Simulation summary

Calculations on SnCu$_2$NaF$_8$ (Cmmm, orthorhombic) with r2SCAN+U yield a principal EFG component V$_{zz}$ at the Na site of -1.83 ×10²¹ V/m², an asymmetry parameter of the electric field gradient at Na of 0.32, an absolute value of eQV_zz/h at the sodium nucleus of 4.61 MHz, a frequency of the uppermost Na NQR line of 2.34 MHz, a principal EFG component V$_{zz}$ at the Cu site of -11.8 ×10²¹ V/m² and an asymmetry parameter of the electric field gradient at Cu of 0.32. With r²SCAN, we obtain for Be$_3$Cd$_4$Si$_3$O$_{12}$Te (P-43n, cubic) a NLO coefficient d$_{powder}$ of 0.54 pm/V, a d$_{max}$ for E(2ω) ∥ E(ω) of 0.73 pm/V, a refractive index of 1.845 and a Miller's rule coefficient Δ of 0.039 pm/V. Calculations on C2H3N3O4SZn (P-1) with r2SCAN+rVV10 yield a mean net atomic charge of Zn from Bader analysis of 1.40 e, a mean net atomic charge of C from Bader analysis of 1.12 e, a mean net atomic charge of O from Bader analysis of -1.41 e, a mean net atomic charge of N from Bader analysis of -1.01 e, a mean net atomic charge of H from Bader analysis of 0.32 e and a mean net atomic charge of S from Bader analysis of 4.07 e. Calculations on ordered Pd$_2$Si$_{0.25}$Ge$_{0.75}$ (I4mm, tetragonal) with GGA-PBEsol yield a volume per atom of 14.9 A^3/atom. Calculations on ordered Mg$_{0.2}$Hg$_{0.8}$S$_{0.2}$Te$_{0.8}$ (I-4m2, tetragonal) (-1.5% isotropic strain within the (001) plane) with r²SCAN yield an a-axis length of 4.500 Å, a unit-cell parameter c of 32.41 Å, a mass per unit volume of 6.928 g/cm^3, a mean nearest-neighbor separation of 2.749 Å, a minimum first-shell distance around Te of 2.781 Å and a distance from tellurium to the furthest atom in its first coordination sphere of 2.834 Å. Calculations on FeMnSi (10-10) (P-62m, hexagonal) (10.9 Å thick) with HSE06 yield a computed VBM–CBM gap of 0.00 eV. Calculations on AlZn$_2$Ni (P3m1, trigonal) with r²SCAN yield a volume per atom of 13.6 A^3/atom. Calculations on a $\mathrm{Na_{Mg}}$ center in CdMg$_2$SeS$_2$ (Cmc2$_1$, orthorhombic) with r2SCAN+rVV10, against HSE06's band edges yield an acceptor energy level E$_A$ measured from the top of the valence band of 1.10 eV and a depth of the deepest CTL from the closest band edge of 1.10 eV.